* Co3Fe8O14(OH)2 (space group Cm): r2SCAN+U (remark: the magnetic order is undecided) net magnetization 0.72 Bohr magnetons per atom
* BaAu (space group Pnma): PBEsol + spin-orbit coupling electron–phonon coupling constant λ 0.30, relative contribution of the three lowest phonon branches to λ 20 %, superconducting Tc 0.00 K, Tc (anisotropic) 0.00 K, Sommerfeld constant γ including the electron-phonon factor (1 + λ) 3.7 mJ/(K² mol of formula units), spin-summed Fermi-level DOS 0.60 per eV per atom
* Bi14SnTcAs8S12 (space group Pm): r²SCAN heat of formation -0.18 eV per atom
* monoclinic Ca₄SrSe₅ (space group C2/m, No. 12), 300 K: r2SCAN+rVV10 50% quantile of the κL-weighted phonon frequency distribution 67 cm-1, 90% quantile of the κL-weighted phonon frequency distribution 128 cm-1